DFT results

| formula | symmetry | theory | result |
|---|---|---|---|
| CH4N4O2 | Fdd2 | hybrid DFT (HSE06) | theoretical direct band gap 4.73 eV; theoretical band-gap energy (incl. SOC) 4.44 eV |
| TiHfN2O | I4mm | hybrid DFT (HSE06) | elastic stiffness constant C33 290.9 GPa; elastic stiffness constant C44 24.37 GPa; νH 0.372; longitudinal sound speed in the polycrystalline material 6.469 km s⁻¹; polycrystalline transverse sound velocity 2.918 km s⁻¹; θD^el 393.0 K |
| NiMnO2F2 | P2/c | hybrid DFT (HSE06) | theoretical E_gap 3.43 eV |
| Ag2VO2(AsO4) | P-1 | DFT (r2SCAN) | stiffness coefficient c11 183 GPa; stiffness coefficient c12 63.3 GPa; stiffness coefficient c13 42.4 GPa; stiffness coefficient c22 108 GPa; stiffness coefficient c23 39.5 GPa; stiffness coefficient c33 77.8 GPa |
| In2ZnIr2NiZr3 | Amm2 | DFT (r2SCAN) | stiffness coefficient c11 160 GPa; stiffness coefficient c12 128 GPa; stiffness coefficient c13 136 GPa; stiffness coefficient c22 242 GPa; stiffness coefficient c23 105 GPa; stiffness coefficient c33 240 GPa |
| BiAuAg4 | Pmma | DFT (r2SCAN) | nearest-neighbour bond length d(Ag–Au) 2.77 Å; nearest-neighbour bond length d(Au–Bi) 2.85 Å; first-neighbor distance r(Ag–Ag) 2.91 Å |
| GaMoNbC | P-3m1 | DFT (r2SCAN) | wavelength of the reflectance dip 600 nm; dip reflectance 44 % |
| ML GeSe in contact with PtTe2 | - | r2SCAN+rVV10 | unrelaxed work of separation W_sep 0.360 J/m²; out-of-plane spacing between the 2D layer and the electrode 3.30 Å; WF of the contact 4.40 eV; vacuum level shift on adding the 2D layer 0.0117 eV |